Calculated properties

Calculations on barium strontium iron oxide (BaSrFe₄O₈) in P-31m, trigonal with Boltzmann equation in r2SCAN+U (remark: without scattering by spins) yield a κL,max/κL,min (r2SCAN+U, 300 K) of 1.17, a lowest directional κL at 300 K (r²SCAN+U) of 1.43 W/m-K and a κl,avg (300 K, phonon BTE, r2SCAN+U) of 1.60 W/m-K.